{"formula": "Zr(Se1−xOx)2 (x = 0.0305)", "sg": "P-3m1", "case": "random alloy", "xc": "r²SCAN+rVV10", "remark": "The cell didn't keep the structure that is given, since its atoms moved up to 0.9 Å from their sites, so its values are those of a distorted form", "⟨Zr–Se⟩ bond length [Å]": 2.69, "⟨Zr–O⟩ bond length [Å]": 2.12}
{"formula": "Ge(Se1−xOx)2 (x = 0.0625)", "sg": "I-42d", "case": "random alloy", "xc": "r²SCAN+rVV10", "remark": "The cell didn't keep the structure that is given, since its atoms moved up to 0.9 Å from their sites, so its values are those of a distorted form", "⟨Ge–Se⟩ bond length [Å]": 2.37, "⟨Ge–O⟩ bond length [Å]": 1.79}
{"formula": "(SbxRh1−x)2Se3 (x = 0.75)", "sg": "Pnma", "case": "random alloy", "xc": "r²SCAN+rVV10", "remark": "The cell didn't keep the structure that is given, since its atoms moved up to 1.2 Å from their sites, so its values are those of a distorted form", "⟨Sb–Se⟩ bond length [Å]": 2.89, "⟨Rh–Se⟩ bond length [Å]": 2.59}